According to r2SCAN, CdSb2PbO6 (space group R3) has a volume of the conventional unit cell (hexagonal axes) of 498.3 Å³ and a number of atoms in the cell of 30.

At the r2SCAN level, CdAs2 (space group I4122) shows a volume of the conventional unit cell of 305.3 Å³ and a number of formula units Z of 4.

At the HSE06 level, orthorhombic BaRa<sub>3</sub>O<sub>4</sub> (space group Cmmm) shows a volume of the conventional unit cell (16 atoms) of 364.4 Å³.

According to r2SCAN, YIn4As5 (space group I-4m2) has a volume of the conventional unit cell of 591.4 Å³ and a number of atoms in the cell of 20.

At the LDA level, MoOs2Al (space group Fm-3m) shows a volume of the conventional unit cell (Z = 4) of 222.5 Å³.

According to OFR2, Si4Ge3C (space group P-43m) has a volume of the conventional unit cell (8 atoms) of 143.4 Å³ and a volume per atom of 17.93 Å³.

At the PBEsol level, tetragonal Ga<sub>5</sub>In<sub>2</sub>N<sub>7</sub> (space group I-4m2) shows a volume of the conventional unit cell of 348.6 Å³ and a number of atoms in the cell of 28.

At the r2SCAN level, tetragonal SnHfO<sub>4</sub> (space group P4/nmm) shows a volume of the conventional unit cell of 129.3 Å³ and a number of atoms in the cell of 12.

At the PBEsol level, fcc Cu shows a volume of the conventional unit cell of 45.43 Å³, a number of atoms in the cell of 4 and a volume per atom of 11.36 Å³.

According to r2SCAN+rVV10, orthorhombic LuFrO<sub>2</sub> (space group Pbca) has a volume of the conventional unit cell of 1452 Å³, a number of formula units Z of 16 and a volume per atom of 22.68 Å³.

According to r2SCAN, Cu2InGaO4 (space group P-3m1) has a volume of the conventional unit cell of 98.13 Å³ and a number of formula units Z of 1.

According to PET-OMat-S (machine-learned potential), Y2Zn2In (space group P4/mbm) has a volume of the conventional unit cell of 229.8 Å³, a number of formula units Z of 2 and a volume per atom of 22.98 Å³.

According to SevenNet-l3i5 (machine-learned potential), CdHgV4O8 (space group F-43m) (remark: not the ground state) has a volume of the conventional unit cell of 704.0 Å³ and a number of atoms in the cell of 56.

According to PBEsol, monoclinic ZnHgMg<sub>2</sub>Te<sub>4</sub> (space group Pm) has a volume of the conventional unit cell of 257.9 Å³ and a number of formula units Z of 1.

At the r2SCANh level, monoclinic HgCs<sub>2</sub>GeO<sub>4</sub> (space group C2) shows a volume of the conventional unit cell of 316.0 Å³ and a number of formula units Z of 2.

At the PET-OMAD-S+D3(BJ) (machine-learned potential) level, GaAl5P4Sb2 (space group Cm) shows a volume of the conventional unit cell (24 atoms) of 534.2 Å³ and a volume per atom of 22.26 Å³.

According to N12, Y2CoAl3 (space group Cm) has a volume of the conventional unit cell of 232.6 Å³ and a number of atoms in the cell of 12.

According to PBE, Hg3S2Se (space group Cm) has a volume of the conventional unit cell of 679.9 Å³ and a number of formula units Z of 4.

At the r2SCAN level, monoclinic NpPd<sub>2</sub>Na<sub>2</sub>S<sub>4</sub> (space group C2/m) shows a volume of the conventional unit cell (Z = 2) of 368.3 Å³.

At the LDA level, RhPt2Sn (space group P4/mmm) shows a volume of the conventional unit cell of 61.52 Å³ and a number of atoms in the cell of 4.

According to LDA, orthorhombic InBa<sub>2</sub>SbSe<sub>5</sub> (space group Cmc2<sub>1</sub>) has a volume of the conventional unit cell of 1015 Å³ and a number of atoms in the cell of 36.

According to PBEsol, CsBr2 (space group C2/m) has a volume of the conventional unit cell of 515.9 Å³, a number of atoms in the cell of 12 and a volume per atom of 42.99 Å³.

According to r2SCAN+D3, tetragonal Ga<sub>3</sub>Nb<sub>5</sub> (space group I4/mcm) has a volume of the conventional unit cell of 529.6 Å³ and a number of atoms in the cell of 32.

According to PBEsol, trigonal Ga<sub>2</sub>InNAs<sub>2</sub> (space group P3m1) has a volume of the conventional unit cell (Z = 2) of 244.6 Å³.

According to LDA, elpasolite Cs2LiYCl6 (space group Fm-3m) has a volume of the conventional unit cell of 1042 Å³ and a number of atoms in the cell of 40.

According to r2SCAN+rVV10, CsCl-type RbI (space group Pm-3m) has a volume of the conventional unit cell of 83.34 Å³, a number of atoms in the cell of 2 and a volume per atom of 41.67 Å³.

According to PBEsol, hexagonal WO<sub>3</sub> (space group P6/mmm) has a volume of the conventional unit cell (12 atoms) of 178.9 Å³.

According to rev-vdW-DF2, trigonal MoSn<sub>3</sub>Se<sub>4</sub>Te<sub>4</sub> (space group P3m1) has a volume of the conventional unit cell of 319.8 Å³ and a number of atoms in the cell of 12.

At the r2SCAN+rVV10+SOC level, hexagonal SnAgAu<sub>2</sub> (space group P-6m2) shows a volume of the conventional unit cell (Z = 1) of 84.60 Å³ and a volume per atom of 21.15 Å³.

According to r2SCAN, jacutingaite-type Pd<sub>2</sub>HgSe<sub>3</sub> has a volume of the conventional unit cell of 254.0 Å³ and a number of formula units Z of 2.

At the HSE06+D3(BJ) level, triclinic Sn<sub>2</sub>ZrHfSe<sub>8</sub> (space group P-1) shows a volume of the conventional unit cell of 293.8 Å³, a number of formula units Z of 1 and a volume per atom of 24.48 Å³.

At the PBEsol level, IrRu3Cu2 (space group P-3m1) shows a volume of the conventional unit cell (12 atoms) of 156.7 Å³.